DFT results

1. Ga7Se10 in R32, No. 155: r2SCAN+rVV10 average Ga Bader charge 1.02 e, average Se Bader charge -0.71 e
2. Sc2TaRh5B2 in P4/mbm: r²SCAN average Sc Bader charge 1.68 e, average Ta Bader charge 1.37 e, average Rh Bader charge -0.87 e, average B Bader charge -0.20 e
3. Ba3NiRu2O9 in P-3m1, No. 164: r2SCAN+U average Ba Bader charge 1.60 e, average Ni Bader charge 1.41 e, average Ru Bader charge 2.06 e, average O Bader charge -1.15 e
4. TiPO4 in Pnma: r2SCAN+U average Ti Bader charge 2.14 e, average P Bader charge 3.88 e, average O Bader charge -1.51 e
5. Y2HfPd9 in P4/mmm, No. 123: r²SCAN average Y Bader charge 1.73 e, average Hf Bader charge 1.85 e, average Pd Bader charge -0.59 e
6. Ti4NiAl11 in P4mm, No. 99: r²SCAN average Ti Bader charge 0.92 e, average Ni Bader charge -1.38 e, average Al Bader charge -0.21 e
7. CsV(C2O4)2·6H2O in C2/m: r2SCAN+U+rVV10 average Cs Bader charge 0.92 e, average V Bader charge 2.03 e, average H Bader charge 0.64 e, average C Bader charge 1.75 e, average O Bader charge -1.26 e
8. C16H20N6O8Zn in P-1, No. 2: r2SCAN+rVV10 average Zn Bader charge 1.38 e, average C Bader charge 0.48 e, average O Bader charge -1.26 e, average N Bader charge -1.00 e, average H Bader charge 0.35 e
9. HfZr2Cu4Si4 in Immm: r²SCAN average Hf Bader charge 1.54 e, average Zr Bader charge 1.55 e, average Cu Bader charge -0.40 e, average Si Bader charge -0.76 e
10. CaYMgZn in F-43m, No. 216: r²SCAN average Ca Bader charge 1.26 e, average Y Bader charge 1.14 e, average Mg Bader charge -0.59 e, average Zn Bader charge -1.81 e
11. Ba2FeO4 in Pnma, No. 62: r2SCAN+U average Ba Bader charge 1.59 e, average Fe Bader charge 1.74 e, average O Bader charge -1.23 e
12. Mg8Ni2Rh in C2/m: r²SCAN average Mg Bader charge 1.42 e, average Ni Bader charge -3.48 e, average Rh Bader charge -4.43 e
13. ordered Cs0.5Rb0.5InI3 in R3, No. 146: r2SCAN+rVV10 average Cs Bader charge 0.85 e, average Rb Bader charge 0.87 e, average In Bader charge 0.93 e, average I Bader charge -0.60 e
14. Nb2Ru3Pt3 in Pmmm, No. 47: r²SCAN average Nb Bader charge 1.54 e, average Ru Bader charge -0.21 e, average Pt Bader charge -0.82 e
15. Tm2Pt in Pnma, No. 62: r²SCAN average Tm Bader charge 1.41 e, average Pt Bader charge -2.81 e
16. Ca2AgZnF8 in P-1: r²SCAN average Ag Bader charge 1.27 e, average Ca Bader charge 1.70 e, average Zn Bader charge 1.52 e, average F Bader charge -0.77 e
17. Tl2Sr3Cl8 in C2/m, No. 12: r2SCAN+rVV10 average Tl Bader charge 0.78 e, average Sr Bader charge 1.62 e, average Cl Bader charge -0.80 e
18. Nd2MgRuO6 in P2_1/c, No. 14: r²SCAN average Nd Bader charge 2.21 e, average Mg Bader charge 1.75 e, average Ru Bader charge 1.80 e, average O Bader charge -1.33 e
19. KVS2 in C2/c: r2SCAN+rVV10 average K Bader charge 0.84 e, average V Bader charge 1.38 e, average S Bader charge -1.11 e
20. BaZn5 in Pnma, No. 62: r²SCAN average Ba Bader charge 1.15 e, average Zn Bader charge -0.23 e
21. TiSeS in P2_1/m, No. 11: r2SCAN+rVV10 average Ti Bader charge 1.78 e, average Se Bader charge -0.82 e, average S Bader charge -0.96 e
22. C6H8CuN6O8 in P2_1/c, No. 14: r2SCAN+rVV10 average Cu Bader charge 1.30 e, average C Bader charge 1.11 e, average O Bader charge -0.90 e, average N Bader charge -0.80 e, average H Bader charge 0.50 e
23. SrGa2Al4 in Cmmm, No. 65: r²SCAN average Sr Bader charge 1.34 e, average Ga Bader charge -1.49 e, average Al Bader charge 0.41 e
24. Sc2As in Pnma, No. 62: r²SCAN average Sc Bader charge 1.13 e, average As Bader charge -2.26 e